Computed values

formula, space group, method, largest lasting moment of a d shell in the paramagnet [μB], largest instantaneous moment of a d shell [μB], mass enhancement of the quasiparticles
TiWMn, "I4mm, no. 107", PBEsol+DMFT, 0.090, 1.849, 1.157